DFT results

[DFT (r2SCAN)] rhombohedral TlLi5S4 (R-3m, No. 166): density = 3.25 g cm⁻³, decomposition energy ΔEd (compound minus competing phases) = 37 meV/atom, cohesive energy Ec = 3.35 eV atom⁻¹
[DFT-PBEsol] tetragonal Zr3LiP4 (I4/mmm, No. 139): density = 4.71 g cm⁻³, density of states at the Fermi level = 0.24 per eV per atom
[DFT (r2SCAN)] hexagonal ZnNaP (P6_3/mmc, No. 194): density = 3.32 g cm⁻³, decomposition energy ΔEd (compound minus competing phases) = -104 meV/atom, cohesive energy Ec = 2.53 eV atom⁻¹
[DFT (r2SCAN)] tetragonal SnCd2Rb2Sb (P4mm, No. 99): density = 5.11 g cm⁻³, decomposition energy ΔEd (compound minus competing phases) = 43 meV/atom, cohesive energy Ec = 1.92 eV atom⁻¹, density of states at the Fermi level = 0.20 per eV per atom
[DFT (r2SCAN)] orthorhombic CoTc2B2 (Immm, No. 71): density = 9.46 g cm⁻³, decomposition energy ΔEd (compound minus competing phases) = -2 meV/atom, cohesive energy Ec = 6.26 eV atom⁻¹, density of states at the Fermi level = 0.63 per eV per atom
[r2SCAN+rVV10] monoclinic TaSiICl7 (Pm, No. 6): density = 3.41 g cm⁻³, decomposition energy ΔEd (compound minus competing phases) = 26 meV/atom, cohesive energy Ec = 3.79 eV atom⁻¹
[r2SCAN+U] PbMn19O20 (P1): density = 4.78 g cm⁻³, decomposition energy ΔEd (compound minus competing phases) = 31 meV/atom
[DFT-PBE] SrZnF4 (I41/a): density = 4.19 g cm⁻³, decomposition energy ΔEd (compound minus competing phases) = -3 meV/atom, cohesive energy Ec = 4.34 eV atom⁻¹